First-principles data

| crystal | space group | theory | E_coh (AFQMC) [eV atom⁻¹] | relative correlation contribution to the cohesive energy [%] |
|---|---|---|---|---|
| K3GaF6 | Fm-3m, No. 225 | AFQMC on cohesion (with the RPA's size correction) | 4.10 | 28.3 |